| formula | space group | system | functional | remark | result |
|---|---|---|---|---|---|
| Hf3TaFe4 | P4/mmm | - | DFT (r2SCAN) | - | bulk modulus 171 GPa |
| orthorhombic CdSnSCl2 | Cmcm, no. 63 | - | HSE12s | - | electron effective mass 0.43 electron masses |
| orthorhombic CuMg3Sn2S8 | Imm2, no. 44 | - | hybrid DFT (HSE06) | - | calculated band gap 0.08 eV |
| monoclinic Ba6RhS2I3 | C2/m, no. 12 | - | r²SCAN+rVV10 | - | magnetisation 0.046 T; spin polarisation at Fermi level 22 % |
| triclinic Tl2Ag5F12 | P-1, no. 2 | - | DFT (r2SCAN) | - | energy above hull 39 meV/atom; cohesive energy 3.06 eV/atom; density 6.94 g/cm³; formation energy with spin-orbit coupling -1.516 eV/atom |
| Cu2ZnCl4 | I-42m | - | PBEsol+D3 | - | electron effective mass 0.31 electron masses |
| trigonal NiSnCl6 | P-31c, no. 163 | - | r²SCAN+U+rVV10 shifted to the HSE06 gap | - | refractive index at long wavelengths 1.89; electronic permittivity 3.59; refractive index at 589 nm 1.94; birefringence at long wavelengths 0.037; birefringence at 589 nm 0.041; Abbe number 28 |
| ordered MoS0.5Te1.5 | - | point defect As_Te (site 2 of 3) in a sheet, 1 in 18 | DFT (PBEsol) | doubtful | work function 5.14 eV |
| monoclinic In6Ga5Sn | C2/m, no. 12 | - | DFT (r2SCAN) | - | resistivity times mean free path along worst axis 12.4 ×10⁻¹⁶ Ω m² |
| MgGa2O4 | P4122 | Ga vacancy, site 4b at 0.5 0.24 0, in the growth that favours it most | r²SCAN with HSE06 band edges | - | formation energy with Fermi level at valence band top (charge +3) 4.64 eV; formation energy with Fermi level at valence band top (charge -2) 9.57 eV; formation energy with Fermi level at valence band top (charge -3) 12.81 eV |
| ZnBeO2 | I-42d | - | DFT (r2SCAN) | signs depend on the cell's orientation | second-harmonic coefficient (d14) -1.11 pm/V |
| CdS | P42/mnm | (110) surface, 17.5 Å film | MACE-MPA-0 (machine-learned potential) | - | surface energy 0.90 J/m² |